Calculated properties

Calculations on rhombohedral titanium telluride TiTe₂ in R3m with r2SCAN+rVV10 yield a conventional cell volume (hexagonal axes) of 251.6 Å³, a number of formula units Z of 3 and a volume per atom of 27.96 Å³. Calculations on trigonal WHfCN in P3m1 with MACE-MPA-0 (machine-learned potential) yield a conventional cell volume of 44.75 Å³, a number of formula units Z of 1 and a volume per atom of 11.19 Å³. Calculations on cubic rubidium lithium cobalt fluoride Rb₂LiCoF₆ in Fm3̄m with r²SCAN yield a conventional cell volume of 544.8 Å³ and a number of formula units Z of 4. With r²SCAN, we obtain for rhombohedral Fe-Pd-Pt compound Fe₂Pd₃Pt₃ in R3̄m a conventional cell volume (hexagonal axes, 24 atoms) of 349.0 Å³ and a volume per atom of 14.54 Å³. Calculations on InSbSe2 in C2/c with GGA-PBEsol yield a conventional cell volume (16 atoms) of 429.8 Å³. Calculations on monoclinic Sr-Cu-Ga compound SrCu₂Ga in C2/m with HSE yield a conventional cell volume (Z = 2) of 171.4 Å³. With PET-OMAD-S (machine-learned potential), we obtain for cubic potassium silver indium chloride K₂AgInCl₆ in Fm3̄m a conventional cell volume (Z = 4) of 1082 Å³. Calculations on tetragonal Co-Ga compound Co₈Ga in I4/mmm with MACE-MPA-0 (machine-learned potential) yield a conventional cell volume of 202.6 Å³ and a number of atoms in the cell of 18. With MACE-MPA-0 (machine-learned potential), we obtain for Au2HgSiS3Se in Cm a conventional cell volume (Z = 2) of 403.2 Å³. Calculations on Tl4CdI6 in P4/mnc with r2SCAN+D3 yield a conventional cell volume of 815.5 Å³ and a number of formula units Z of 2. Calculations on monoclinic Ga₃Al₃As₄Sb₂ in Cm with r²SCAN yield a conventional cell volume (Z = 2) of 595.3 Å³ and a volume per atom of 24.80 Å³. Calculations on α-VBiPbO₅ with CHGNet 0.3.0 (machine-learned potential) yield a conventional cell volume (Z = 2) of 271.3 Å³ and a volume per atom of 16.95 Å³. With r²SCAN, we obtain for orthorhombic barium magnesium antimonide BaMg₂Sb₂ in Pnma a conventional cell volume (Z = 4) of 636.0 Å³ and a volume per atom of 31.80 Å³. With r²SCAN, we obtain for Mg2La3In in P4/mmm a conventional cell volume (6 atoms) of 188.6 Å³. With r²SCAN, we obtain for cubic Gd-Pd-In compound GdPd₂In in Fm3̄m a conventional cell volume (16 atoms) of 313.7 Å³. With r²SCAN, we obtain for V6Mo5Al in Immm a conventional cell volume of 342.7 Å³ and a number of formula units Z of 2. Calculations on orthorhombic NiSi in Pnma with GFN1-xTB (tight binding) (remark: doubtful: it relaxed to a cell whose proportions differ from the given one's by over 8%) yield a conventional cell volume of 111.4 Å³ and a number of formula units Z of 4. Calculations on orthorhombic Cu₃AsSeS₃ in Aem2 with r²SCAN yield a conventional cell volume (32 atoms) of 604.3 Å³. With r²SCAN, we obtain for tetragonal lithium copper fluoride LiCu₂F₆ in P4₂/mnm a conventional cell volume (Z = 2) of 188.6 Å³. Calculations on triclinic H₆Cd₂SeSBr₆ in P1 with MACE-MPA-0+D3(BJ) (machine-learned potential) yield a conventional cell volume of 382.9 Å³ and a number of formula units Z of 1. With HSE, we obtain for orthorhombic lithium magnesium bromide Li₂MgBr₄ in Cmmm a conventional cell volume of 334.0 Å³ and a number of formula units Z of 2. With rVV10, we obtain for CaMnBr6 in C2 a conventional cell volume of 480.9 Å³ and a number of formula units Z of 2. With GGA-PBEsol, we obtain for monoclinic sodium oxide NaO₃ in P2₁ a conventional cell volume (8 atoms) of 107.4 Å³ and a volume per atom of 13.43 Å³. Calculations on rhombohedral Be₃HgS₃Te in R3m with SevenNet-l3i5 (machine-learned potential) yield a conventional cell volume (hexagonal axes, 24 atoms) of 492.9 Å³. Calculations on cubic Ta-Fe compound Ta₇Fe in Im3̄m with HSE yield a conventional cell volume of 273.3 Å³, a number of atoms in the cell of 16 and a volume per atom of 17.08 Å³. Calculations on Ag3ScSb2S6 in R3 with r2SCAN+rVV10 yield a conventional cell volume (hexagonal axes) of 898.2 Å³, a number of formula units Z of 3 and a volume per atom of 24.95 Å³. Calculations on TaMo3CN in Cm with PET-OMat-S (machine-learned potential) yield a conventional cell volume (Z = 2) of 151.7 Å³. Calculations on trigonal VSiC₂ in P3m1 with GGA-PBE yield a conventional cell volume (Z = 2) of 88.34 Å³ and a volume per atom of 11.04 Å³. Calculations on trigonal Rh₅AlFeCu₅O₁₃ in P3m1 with r2SCAN+U yield a conventional cell volume of 285.8 Å³ and a number of atoms in the cell of 25. With DFT-LDA, we obtain for Cs2NbI6 in Fm-3m a conventional cell volume of 1366 Å³, a number of formula units Z of 4 and a volume per atom of 37.95 Å³. Calculations on cubic radium oxide RaO in Fm3̄m with r2SCAN+rVV10 yield a conventional cell volume (8 atoms) of 185.2 Å³. Calculations on AuCu3-type Pd₃Yb with PET-OMat-S (machine-learned potential) yield a conventional cell volume of 68.35 Å³ and a number of atoms in the cell of 4.